First-principles data

[r2SCAN] Mg5Rh2 (#166): unscreened plasma energy of free electrons = 4.86 eV, least unscreened plasma energy over polarisations = 4.28 eV, lowest plasmon = 13.12 eV, plasmonic quality −ε1/ε2 at 633 nm = 0.44, sunlight absorbed by an opaque piece = 39 %, daylight through a 10 nm film = 33 %
[r2SCAN] MgRhPtSn (#119): unscreened plasma energy of free electrons = 6.18 eV, least unscreened plasma energy over polarisations = 4.66 eV, lowest plasmon = 16.79 eV, plasmonic quality −ε1/ε2 at 633 nm = 0.04, sunlight absorbed by an opaque piece = 42 %, daylight through a 10 nm film = 35 %
[r2SCAN] Ca3Ni2Si4 (#12): unscreened plasma energy of free electrons = 4.01 eV, least unscreened plasma energy over polarisations = 1.35 eV, lowest plasmon = 14.01 eV, plasmonic quality −ε1/ε2 at 633 nm = 0.08, sunlight absorbed by an opaque piece = 49 %
[r2SCAN] SrAg4In (F-43m): unscreened plasma energy of free electrons = 5.01 eV, lowest plasmon = 9.25 eV, plasmonic quality −ε1/ε2 at 633 nm = 0.58, sunlight absorbed by an opaque piece = 33 %, daylight through a 10 nm film = 22 %, mean interband ε2 from 800 to 2500 nm = 29
[r2SCAN] Sr2PdZn2 (#12): unscreened plasma energy of free electrons = 3.42 eV, least unscreened plasma energy over polarisations = 2.85 eV, lowest plasmon = 10.39 eV, plasmonic quality −ε1/ε2 at 633 nm = 0.69, sunlight absorbed by an opaque piece = 35 %, daylight through a 10 nm film = 37 %
[r2SCAN] La3Rh7Cu2 (#166): unscreened plasma energy of free electrons = 2.89 eV, least unscreened plasma energy over polarisations = 1.94 eV, lowest plasmon = 10.36 eV, plasmonic quality −ε1/ε2 at 633 nm = 0.27, sunlight absorbed by an opaque piece = 36 %, daylight through a 10 nm film = 19 %
[r2SCAN] Cr2MnFeN (#123): unscreened plasma energy of free electrons = 4.18 eV, lowest plasmon = 12.87 eV, sunlight absorbed by an opaque piece = 47 %, daylight through a 10 nm film = 20 %, width of hyperbolic range = 0.00 eV, mean interband ε2 from 800 to 2500 nm = 18
[r2SCAN] BaMgAg3 (P63/mmc): unscreened plasma energy of free electrons = 4.61 eV, least unscreened plasma energy over polarisations = 4.36 eV, lowest plasmon = 7.67 eV, plasmonic quality −ε1/ε2 at 633 nm = 0.86, sunlight absorbed by an opaque piece = 31 %, daylight through a 10 nm film = 34 %
[r2SCAN] Y2Ag3AuAl4 (#115): unscreened plasma energy of free electrons = 5.53 eV, least unscreened plasma energy over polarisations = 5.02 eV, lowest plasmon = 11.89 eV, plasmonic quality −ε1/ε2 at 633 nm = 0.71, sunlight absorbed by an opaque piece = 36 %, daylight through a 10 nm film = 43 %
[r²SCAN+rVV10] Ca3Rh2Bi3 (#63): unscreened plasma energy of free electrons = 3.02 eV, least unscreened plasma energy over polarisations = 2.39 eV, lowest plasmon = 12.82 eV, sunlight absorbed by an opaque piece = 53 %, daylight through a 10 nm film = 37 %, width of hyperbolic range = 0.00 eV
[r2SCAN] Sc4NiCu2Al (R-3m): unscreened plasma energy of free electrons = 4.28 eV, least unscreened plasma energy over polarisations = 3.85 eV, lowest plasmon = 13.53 eV, sunlight absorbed by an opaque piece = 44 %, daylight through a 10 nm film = 35 %, width of hyperbolic range = 0.00 eV
[r²SCAN+rVV10] Y8SiTe4S3 (R-3m): unscreened plasma energy of free electrons = 3.18 eV, least unscreened plasma energy over polarisations = 2.09 eV, lowest plasmon = 16.49 eV, sunlight absorbed by an opaque piece = 55 %, daylight through a 10 nm film = 47 %, width of hyperbolic range = 0.67 eV
[r2SCAN] Li8Nd7Ge10 (#65): unscreened plasma energy of free electrons = 1.94 eV, least unscreened plasma energy over polarisations = 1.16 eV, lowest plasmon = 14.36 eV, sunlight absorbed by an opaque piece = 53 %, daylight through a 10 nm film = 26 %, width of hyperbolic range = 0.00 eV
[r²SCAN+rVV10] Sr3Au2As4 (C2/m): unscreened plasma energy of free electrons = 1.91 eV, least unscreened plasma energy over polarisations = 0.47 eV, lowest plasmon = 13.01 eV, sunlight absorbed by an opaque piece = 57 %, daylight through a 10 nm film = 34 %, width of hyperbolic range = 0.29 eV
[r2SCAN] MnNi2Rh (#123): unscreened plasma energy of free electrons = 5.61 eV, least unscreened plasma energy over polarisations = 5.51 eV, sunlight absorbed by an opaque piece = 34 %, daylight through a 10 nm film = 15 %, width of hyperbolic range = 0.00 eV, mean interband ε2 from 800 to 2500 nm = 42
[r2SCAN] La6Pt5 (C2/m): unscreened plasma energy of free electrons = 2.98 eV, least unscreened plasma energy over polarisations = 2.73 eV, lowest plasmon = 2.57 eV, width of clear window above plasmon = 0.00 eV, plasmonic quality −ε1/ε2 at 633 nm = 0.78, sunlight absorbed by an opaque piece = 42 %